Simulation summary

CaSiF₆ (calcium silicofluoride) (Fm-3m) by HSE06@PBE → calculated direct band gap 9.711 eV
Ba₄MgZr₅O₁₅ (Cmmm) by BLYP → calculated direct band gap 3.108 eV